r2SCAN+rVV10 gives BaHgSbH in P3m1 a field gradient Vzz (Ba) of 5.69 ×10²¹ V/m², a field gradient's asymmetry (Ba) of 0.00, a quadrupole coupling size (Ba) of 32.5 MHz, a highest NQR line (Ba) of 16.2 MHz, a field gradient Vzz (Sb) of -23.1 ×10²¹ V/m² and a field gradient's asymmetry (Sb) of 0.00.
r²SCAN predicts that Ag3AuSe2 in #155 has a hole mass (in the ab plane) of 1.2 m_e and a hole mass (along c) of 0.61 m_e.